- strontium zinc sulfide (SrZnS₂) in #36: r2SCAN magnetic moment 0.00 μB/formula unit
- PtGeS in #198: PBE magnetic moment 0.00 μB/formula unit
- AsTeI in #156: r2SCAN+D4 magnetic moment 0.00 μB/formula unit
- AgAuCl4 in P21/c: r2SCAN magnetic moment 0.00 μB/formula unit